When orthorhombic LuSeBr (#59) is calculated with r²SCAN+rVV10, the distance to the convex hull is 0.0 meV per atom, the atomization energy per atom is 5.01 eV atom⁻¹ and the mass per unit volume is 6.37 g/cc.